Simulation summary

| formula | space group | method | remark | energy of mixing from BeO and BeS in the P63mc structure [meV/atom] |
|---|---|---|---|---|
| Be4SO3 | Cm | LDA | doubtful: it includes the strain energy of another functional's geometry | 282.5 |